First-principles data

crystal; space group; case; method; mean electron mass [m_e]
C26H18I2N2Pd; P-1; -; r2SCAN+rVV10; 4.10
Ca3Al2P4; C2/c; -; DFT-r2SCAN; 0.86
LaTaN2O; Fmmm; (001) plane strained biaxially by -1.5%; DFT-r2SCAN; 0.39
KH2Br; Pmmn; -; r2SCAN+rVV10; 0.57